Calculated properties

triclinic C₆H₁₈MgN₄O₁₂S₂ (P-1, #2) | r2SCAN+rVV10 | formation energy -0.82 eV/atom
MnFeNiGa (F-43m) | DFT (PBEsol) | formation energy -0.18 eV/atom
monoclinic Ca-Mg-Au compound CaMg₅Au₆ (P2/m, #10) | r2SCAN meta-GGA | formation energy -0.62 eV/atom
V4PdSi5 (P4/mmm) | DFT (PBEsol) | formation energy -0.30 eV/atom
tetragonal ScRh₂Si₃ (scandium rhodium silicide) (I4/mmm, #139) | r2SCAN meta-GGA | formation energy -0.84 eV/atom
Na2Sm2Ti3O10 (I4/mmm) | r2SCAN meta-GGA | formation energy -3.24 eV/atom
trigonal SrMg₂As₂ (strontium magnesium arsenide) (P-3m1, #164) | r2SCAN+rVV10 | formation energy -1.16 eV/atom
rhombohedral Mg₂Zn₂S₃Te (R3m, #160) | DFT (PBEsol) | formation energy -0.88 eV/atom
BaAg2Te2O8 (P1) | r2SCAN meta-GGA | formation energy -1.23 eV/atom
Mg2Ag5Zn2 (P-6m2) | r2SCAN meta-GGA | formation energy -0.10 eV/atom
monoclinic Ba₈CoFe₃S₁₆ (barium cobalt iron sulfide) (Pm, #6) | r2SCAN+rVV10 | formation energy -1.60 eV/atom
orthorhombic In₃Al₂P₂As₃ (Imm2, #44) | DFT (PBEsol) | formation energy -0.29 eV/atom